Computed values

SnAg2MgTe3Se (#8) by SevenNet-l3i5 (machine-learned potential) => unit-cell volume (Z = 2) 526.6 Å³
YbNaTeBr (#123) by r2SCAN+rVV10 => unit-cell volume 115.6 Å³, number of formula units Z 1
KTcO5P (#15) by r2SCAN meta-GGA => unit-cell volume 403.2 Å³, number of formula units Z 4
FeMn3Cu4Lu8O20 (#6) by r2SCAN+U => unit-cell volume (36 atoms) 472.7 Å³
Ta2Si (#140) by DFT (PBE) => unit-cell volume 193.9 Å³, number of atoms in the cell 12
ZrOs (Pm-3m) by r2SCAN meta-GGA => unit-cell volume (Z = 1) 35.06 Å³
Rb2Mn3Te4 (Ibam) by DFT (PBE) => unit-cell volume (36 atoms) 1201 Å³
PbSnGe2Se4 (#123) by optB88-vdW => unit-cell volume 215.4 Å³, number of atoms in the cell 8